First-principles data

formula & space group & case & functional & result \\
\hline
YFeC & P4₂/mmc & substitutional Zn on the Fe site, 1-in-8 replacement & PBEsol+DMFT & largest lasting moment of a d shell in the paramagnet 1.666 μB; largest instantaneous moment of a d shell 2.221 μB \\
MoWSiGe3 & Amm2 & 1 + 1 superlattice & PBEsol+DMFT & largest lasting moment of a d shell in the paramagnet 0.041 μB; largest instantaneous moment of a d shell 1.695 μB; mass enhancement of the quasiparticles 1.036 \\
Fe₂CrMn & Immm & - & PBEsol+DMFT & largest lasting moment of a d shell in the paramagnet 2.578 μB; largest instantaneous moment of a d shell 3.019 μB \\
MnAl & I4₁/amd & - & PBEsol+DMFT & largest lasting moment of a d shell in the paramagnet 2.336 μB; largest instantaneous moment of a d shell 2.842 μB \\
Sr₃CuIrO₆ & C2/c & - & PBEsol+DMFT & largest lasting moment of a d shell in the paramagnet 0.834 μB; largest instantaneous moment of a d shell 0.951 μB \\
CrFeIr₂ & Pmmm & +1% (001) biaxial strain & PBEsol+DMFT & largest lasting moment of a d shell in the paramagnet 1.469 μB; largest instantaneous moment of a d shell 2.252 μB; mass enhancement of the quasiparticles 2.283 \\
V₁₀FeCo & I4/mmm & - & PBEsol+DMFT & largest lasting moment of a d shell in the paramagnet 0.317 μB; largest instantaneous moment of a d shell 1.917 μB; mass enhancement of the quasiparticles 1.361 \\
Heusler FeCo₂Ga & - & - & PBEsol+DMFT & largest lasting moment of a d shell in the paramagnet 2.602 μB; largest instantaneous moment of a d shell 2.803 μB \\
InCuFe2S4 & I-42m & +0.75% biaxial strain in the (001) plane & PBEsol+DMFT & largest lasting moment of a d shell in the paramagnet 2.888 μB; largest instantaneous moment of a d shell 3.032 μB \\
Fe₂Sb₃ & R3̄c & -0.75% (0001) biaxial strain & PBEsol+DMFT & largest lasting moment of a d shell in the paramagnet 0.416 μB; largest instantaneous moment of a d shell 1.737 μB; mass enhancement of the quasiparticles 1.500 \\
Ni4N & Pm-3m & - & PBEsol+DMFT & largest lasting moment of a d shell in the paramagnet 0.796 μB; largest instantaneous moment of a d shell 1.070 μB \\
V₃P & Pm3̄n & - & PBEsol+DMFT & largest lasting moment of a d shell in the paramagnet 0.120 μB; largest instantaneous moment of a d shell 1.833 μB; mass enhancement of the quasiparticles 1.236 \\
CaTi₂O₄ & Cmcm & substitutional Lu on the Ca site, 1-in-6 replacement & PBEsol+DMFT & largest lasting moment of a d shell in the paramagnet 0.335 μB; largest instantaneous moment of a d shell 1.386 μB \\
MoCo₃ & P6̄m2 & - & PBEsol+DMFT & largest lasting moment of a d shell in the paramagnet 0.750 μB; largest instantaneous moment of a d shell 1.745 μB; mass enhancement of the quasiparticles 1.913 \\
(110)-oriented ScRh₄ surface & I4/m & film thickness 4.3 Å & PBEsol+DMFT & largest lasting moment of a d shell in the paramagnet 0.174 μB; largest instantaneous moment of a d shell 1.259 μB; mass enhancement of the quasiparticles 1.274 \\
ordered Zr₀.₅Ti₃.₅AuAg & I4mm & +2.25% (001) biaxial strain & PBEsol+DMFT & largest lasting moment of a d shell in the paramagnet 0.095 μB; largest instantaneous moment of a d shell 1.679 μB; mass enhancement of the quasiparticles 1.138 \\
full-Heusler HfCo₂Ga & - & neutral Hf antisite on the Ga site, 32 atoms/cell & PBEsol+DMFT & largest lasting moment of a d shell in the paramagnet 0.384 μB; largest instantaneous moment of a d shell 1.435 μB \\
Ti₃SnO₈ & P4̄3m & cell parameters taken from Zr₃SnO₈ & PBEsol+DMFT & largest lasting moment of a d shell in the paramagnet 0.027 μB; largest instantaneous moment of a d shell 1.138 μB \\
Hf2Nb2TiC5 & R3m & - & PBEsol+DMFT & largest lasting moment of a d shell in the paramagnet 0.035 μB; largest instantaneous moment of a d shell 1.646 μB \\
Ca₆NiAs₂ & P6̄2m & - & PBEsol+DMFT & largest lasting moment of a d shell in the paramagnet 0.022 μB; largest instantaneous moment of a d shell 0.883 μB; mass enhancement of the quasiparticles 1.018 \\
L12 VPd₃ & - & - & PBEsol+DMFT & largest lasting moment of a d shell in the paramagnet 1.720 μB; largest instantaneous moment of a d shell 2.435 μB; mass enhancement of the quasiparticles 2.577 \\
PtCoGe & P3m1 & - & PBEsol+DMFT & largest lasting moment of a d shell in the paramagnet 0.404 μB; largest instantaneous moment of a d shell 1.460 μB \\
Ti₃Ag₃Ir₂ & R3̄m & - & PBEsol+DMFT & largest lasting moment of a d shell in the paramagnet 0.256 μB; largest instantaneous moment of a d shell 1.636 μB; mass enhancement of the quasiparticles 1.186 \\
Co₃Al₂ & P4/mmm & +0.5% (001) biaxial strain & PBEsol+DMFT & largest lasting moment of a d shell in the paramagnet 1.519 μB; largest instantaneous moment of a d shell 1.841 μB; mass enhancement of the quasiparticles 2.866 \\
Ag₂FeCuSb₂O₈ & P4̄ & - & PBEsol+DMFT & largest lasting moment of a d shell in the paramagnet 3.780 μB; largest instantaneous moment of a d shell 3.820 μB \\
TiTaRu2Al4 & P4mm & - & PBEsol+DMFT & largest lasting moment of a d shell in the paramagnet 0.147 μB; largest instantaneous moment of a d shell 1.589 μB; mass enhancement of the quasiparticles 1.081 \\
Cs₂CrClBr₅ & I4mm & -1.2% (001) biaxial strain & PBEsol+DMFT & largest lasting moment of a d shell in the paramagnet 3.138 μB; largest instantaneous moment of a d shell 3.372 μB \\
Co₅CuAl₄ & P4/mmm & cell parameters taken from Ir₅CuAl₄ & PBEsol+DMFT & largest lasting moment of a d shell in the paramagnet 0.675 μB; largest instantaneous moment of a d shell 1.537 μB; mass enhancement of the quasiparticles 2.046 \\
L10 FePt & P4/mmm & - & PBEsol+DMFT & largest lasting moment of a d shell in the paramagnet 2.548 μB; largest instantaneous moment of a d shell 2.792 μB \\
Ag₂TiInO₄ & C2/m & cell parameters taken from Ag₂CrInO₄ & PBEsol+DMFT & largest lasting moment of a d shell in the paramagnet 0.823 μB; largest instantaneous moment of a d shell 1.334 μB; mass enhancement of the quasiparticles 4.556 \\
CrCdAlF₆ & P312 & cell parameters taken from CrCdInF₆ & PBEsol+DMFT & largest lasting moment of a d shell in the paramagnet 2.933 μB; largest instantaneous moment of a d shell 3.015 μB \\
Cu₂Bi₅O₁₂ & C2/m & - & PBEsol+DMFT & largest lasting moment of a d shell in the paramagnet 0.528 μB; largest instantaneous moment of a d shell 0.934 μB \\